Calculations on Sr2CaMg9 (R-3m, No. 166) with r²SCAN yield a D(EF) of 0.66 per eV per atom.